Computed values

r²SCAN run on Ca2YW2O8(AsO4) [I41/a] finished: average linear CTE at 100 K = 6.3 ppm/K, average linear CTE at 200 K = 9.6 ppm/K, average linear CTE at 300 K = 11.0 ppm/K, average linear CTE at 400 K = 11.7 ppm/K, average linear CTE at 500 K = 12.1 ppm/K, average linear CTE at 700 K = 12.5 ppm/K
r²SCAN run on BaAl2O(BO3)2 [R32] finished: average linear CTE at 1000 K = -0.3 ppm/K, average linear CTE at 1300 K = -0.1 ppm/K